Computed values

r2SCAN predicts that tetragonal RhCuIn2 in P4/mmm, #123 has a C_abs/V of a small sphere in water (400–700 nm) of 19 μm²/μm³ and a C_abs/V of a small sphere in water (700–1350 nm) of 8.5 μm²/μm³. r2SCAN predicts that B2 DyAl has a C_abs/V of a small sphere in water (400–700 nm) of 12 μm²/μm³ and a C_abs/V of a small sphere in water (700–1350 nm) of 2.5 μm²/μm³. r2SCAN gives orthorhombic Sr2IrZn3 in Fmmm, #69 a C_abs/V of a small sphere in water (400–700 nm) of 23 μm²/μm³ and a C_abs/V of a small sphere in water (700–1350 nm) of 8.2 μm²/μm³. r2SCAN predicts that CaCoZn2Ga in P4/mmm has a C_abs/V of a small sphere in water (400–700 nm) of 12 μm²/μm³ and a C_abs/V of a small sphere in water (700–1350 nm) of 3.4 μm²/μm³.